Ra$_3$TiO$_5$ (I4/mcm) by r²SCAN → unit cell volume (Z = 4) 688.0 Å³
α′-Ag$_3$In by PET-MAD-S 1.6 (machine-learned potential) → unit cell volume (4 atoms) 73.78 Å³, volume per atom 18.45 Å³
CsCl-type CsAu (Pm$\bar{3}$m) by PET-OMAD-S (machine-learned potential) → unit cell volume (2 atoms) 71.92 Å³, volume per atom 35.96 Å³
ReZn6 (Fm-3m) by r²SCAN → unit cell volume (Z = 4) 423.6 Å³
brizziite (NaSbO$_3$) by GGA-PBE → unit cell volume (hexagonal axes, 30 atoms) 411.0 Å³
AgCrVO$_4$ (P$\bar{1}$) by r²SCAN+U → unit cell volume 473.3 Å³, number of formula units Z 6
Na$_3$VTe$_4$ (R3m) by GGA-PBEsol → unit cell volume (hexagonal axes) 703.1 Å³, number of formula units Z 3, volume per atom 29.30 Å³
PdCuC (P$\bar{1}$) by r²SCAN → unit cell volume 565.9 Å³, number of formula units Z 16